DFT results

Crystal & Symmetry & Case & Theory & Surface ionization energy [eV] \\
\hline
Ba$_4$As$_2$O (100) surface & #107 & 10.1 Å thick & N12-SX & 2.0 \\